DFT results

| crystal | space group | case | theory | μ_e (AMSET, 300 K) [cm²/(V s)] | AMSET-calculated n-type mobility at 300 K along the axis with the second-highest mobility [cm²/(V s)] | fraction of electron scattering due to polar phonons in the pure crystal at 300 K [%] | polar optical phonon scattering rate of electrons in the pure crystal at 300 K [per ps] | AMSET-calculated mobility at 300 K for an electron concentration of 10¹⁹ cm⁻³ [cm²/(V s)] | n-type electrical conductivity from AMSET at a carrier density of 10¹⁹ cm⁻³ and T = 300 K [S/cm] |
|---|---|---|---|---|---|---|---|---|---|
| ZrSe₂ | P3̄m1 | temperature: 300, bands: hse06, carriers: electrons, doping: 19 | AMSET without the carriers' screening of phonons (r²SCAN's bands fitted to HSE06's, with spin-orbit coupling) | 48 | 60 | 97 | 77.1 | 39 | 62 |